Simulation summary

When PdRuF6 [R-3] is calculated with r²SCAN, the C<sub>11</sub> is 58.2 GPa, the C<sub>12</sub> is 13.8 GPa, the C<sub>13</sub> is 33.4 GPa, the C<sub>33</sub> is 74.1 GPa, the C<sub>44</sub> is 38.0 GPa and the C<sub>14</sub> is -17.2 GPa. When tetragonal Sr<sub>2</sub>YPd<sub>3</sub>Sb<sub>4</sub> [P-4m2] is calculated with r2SCAN+rVV10, the nearest-neighbour bond length d(Pd–Sb) is 2.69 Å, the nearest-neighbour bond length d(Y–Sb) is 2.95 Å and the nearest-neighbour bond length d(Sr–Sb) is 3.51 Å. When the Ag(111) [Fm-3m]/Sc<sub>2</sub>C(0001) [P-3m1] interface, coincidence cell 2 is calculated with r2SCAN+rVV10, the smallest cross-interface atomic separation is 2.72 Å and the work function difference (Ag minus Sc<sub>2</sub>C) is 0.209 eV. When B vacancy in CaB2C2 [I4/mcm] is calculated with r2SCAN with HSE06 band edges (remark: further charges may be stable), the PL FWHM (300 K, hole capture, initial charge +2) is 0.36 eV. When monoclinic Hg<sub>2</sub>Zn<sub>2</sub>Se<sub>3</sub>Te [C2] is calculated with PET-OMAD-S (machine-learned potential), the bulk modulus K is 53 GPa. When the (1 1 0) surface of CsCl-type thorium monotelluride (ThTe termination above ThTe) is calculated with r2SCAN+rVV10, the specific surface energy is 1.11 J/m2. When spinel Rb<sub>2</sub>Hg(CN)<sub>4</sub> is calculated with r2SCAN+rVV10, the ΔE<sub>hull</sub> is 289 meV/atom, the cohesion energy is 4.77 eV per atom, the D<sub>calc</sub> is 2.81 g/cm³ and the formation energy E<sub>f</sub> calculated with spin–orbit coupling (SOC) is -0.009 eV per atom. Experiment gives Rb2Hg(CN)4 (α, R-3c) a density of 2.881 g/cm³. When monoclinic Cd<sub>4</sub>In<sub>2</sub>AsPN<sub>8</sub> [Pm] (on the lattice of Zn4In2AsPN8) is calculated with r²SCAN (remark: doubtful), the hole conductivity effective mass (directional harmonic mean) is 1.200 m0. When orthorhombic AgFeF<sub>4</sub> [Cmcm] is calculated with r2SCAN+U, the magnetization M is 0.00 μB/atom. When monoclinic Ba<sub>2</sub>CaP<sub>2</sub> [P2<sub>1</sub>/c] is calculated with r2SCAN+rVV10, the C<sub>46</sub> is 1.3 GPa. When Ca2ScPt4Ga3 [P-4m2] is calculated with r²SCAN, the N_3d(E<sub>F</sub>) of Ca in states/(eV·Ca atom) is 0.33, the N_3d(E<sub>F</sub>) of Sc in states/(eV·Sc atom) is 0.63, the N_5d(E<sub>F</sub>) of Pt in states/(eV·Pt atom) is 0.18, the N_4s(E<sub>F</sub>) of Ga in states/(eV·Ga atom) is 0.052 and the N_4p(E<sub>F</sub>) of Ga in states/(eV·Ga atom) is 0.43. When interstitial O in La3AgO6 [P2/m] (in equilibrium with the phases into which the crystal would decompose) is calculated with r2SCAN with HSE06 band edges, the defect formation energy E^f for a mid-gap Fermi level is 1.74 eV. When Cs2KCo3Se6 [C2/m] (+2.4% biaxial strain in the (100) plane) is calculated with MACE-MPA-0 (machine-learned potential) (remark: without LO-TO splitting), the highest Γ-point phonon frequency is 237 cm^-1. We ran r2SCAN+U+rVV10 on monoclinic Cu<sub>2</sub>AlBr<sub>6</sub> [C2/m] and found that its ΔE<sub>hull</sub> is 49 meV/atom and its D<sub>calc</sub> is 4.14 g/cm³. We ran r²SCAN on hexagonal ScNbGaC [P-6m2] and found that its Ga 4p orbital occupancy per atom is 2.2, its occupied Ga 4p band centre relative to E<sub>F</sub> is -2.13 eV, its C 2p orbital occupancy per atom is 3.3 and its occupied C 2p band centre relative to E<sub>F</sub> is -3.28 eV. When orthorhombic Ti<sub>3</sub>Po<sub>2</sub>O<sub>10</sub> [Pbcn] is calculated with r²SCAN, the magnetization M is 0.00 μB/atom.